First-principles data

r2SCAN predicts that SrCa$_2$Ni (C2/m) has a stiffness coefficient c$_{44}$ of 10.4 GPa, a stiffness coefficient c$_{55}$ of 12.1 GPa, a stiffness coefficient c$_{66}$ of 13.2 GPa, a stiffness coefficient c$_{15}$ of 6.7 GPa, a stiffness coefficient c$_{25}$ of 0.4 GPa and a stiffness coefficient c$_{35}$ of -1.5 GPa.
r2SCAN gives Ca$_2$CoIr$_3$Ga$_4$ (P$\bar{4}$m2) a stiffness coefficient c$_{11}$ of 146 GPa, a stiffness coefficient c$_{12}$ of 77.3 GPa, a stiffness coefficient c$_{13}$ of 115 GPa, a stiffness coefficient c$_{33}$ of 156 GPa, a stiffness coefficient c$_{44}$ of 31.8 GPa and a stiffness coefficient c$_{66}$ of 29.3 GPa.
r2SCAN predicts that AuSc$_6$Se$_3$S$_2$ (C2/m) has a stiffness coefficient c$_{44}$ of 64.9 GPa, a stiffness coefficient c$_{55}$ of 63.9 GPa, a stiffness coefficient c$_{66}$ of 50.1 GPa, a stiffness coefficient c$_{15}$ of -22.1 GPa, a stiffness coefficient c$_{25}$ of 21.9 GPa and a stiffness coefficient c$_{35}$ of -2.2 GPa.
r2SCAN gives M-type holmium tantalate a stiffness coefficient c$_{44}$ of 68.1 GPa, a stiffness coefficient c$_{55}$ of 101 GPa, a stiffness coefficient c$_{66}$ of 70.2 GPa, a stiffness coefficient c$_{15}$ of 10.8 GPa, a stiffness coefficient c$_{25}$ of -7.2 GPa and a stiffness coefficient c$_{35}$ of -24.6 GPa.
r2SCAN gives Ca$_3$Ag$_2$Al (P4/mmm) a stiffness coefficient c$_{11}$ of 59.7 GPa, a stiffness coefficient c$_{12}$ of 27.0 GPa, a stiffness coefficient c$_{13}$ of 32.5 GPa, a stiffness coefficient c$_{33}$ of 59.0 GPa, a stiffness coefficient c$_{44}$ of 29.9 GPa and a stiffness coefficient c$_{66}$ of 28.5 GPa.
r2SCAN+rVV10 predicts that C$_{10}$H$_5$Cl$_4$NS$_2$ (P2$_1$) has a stiffness coefficient c$_{11}$ of 15.6 GPa, a stiffness coefficient c$_{12}$ of 6.8 GPa, a stiffness coefficient c$_{13}$ of 11.0 GPa, a stiffness coefficient c$_{22}$ of 20.2 GPa, a stiffness coefficient c$_{23}$ of 6.3 GPa and a stiffness coefficient c$_{33}$ of 15.2 GPa.
r2SCAN+U and HSE06 gives VMoO$_5$ (vanadyl molybdate) (Cm) a stiffness coefficient c$_{11}$ of 164 GPa, a stiffness coefficient c$_{12}$ of 76.5 GPa, a stiffness coefficient c$_{13}$ of 52.6 GPa, a stiffness coefficient c$_{22}$ of 335 GPa, a stiffness coefficient c$_{23}$ of 37.5 GPa and a stiffness coefficient c$_{33}$ of 112 GPa.
r2SCAN predicts that CoPt$_5$Sb (P4/mmm) has a stiffness coefficient c$_{11}$ of 276 GPa, a stiffness coefficient c$_{12}$ of 169 GPa, a stiffness coefficient c$_{13}$ of 164 GPa, a stiffness coefficient c$_{33}$ of 282 GPa, a stiffness coefficient c$_{44}$ of 79.1 GPa and a stiffness coefficient c$_{66}$ of 117 GPa.